Calculated properties

formula; symmetry; functional; result
Zr3Fe2Rh; P4/mmm; LDA; "unit cell volume 93.00 Å³; number of atoms in the cell 6; volume per atom 15.50 Å³"
PbLaS2Cl; P2_1/m; r2SCAN; "unit cell volume 343.0 Å³; number of formula units Z 2"
Hf2SeBr2; P6_3/mmc; r2SCAN+D4; unit cell volume (10 atoms) 225.6 Å³
Rb2ZnI3Cl; Immm; PBEsol; unit cell volume (Z = 2) 509.9 Å³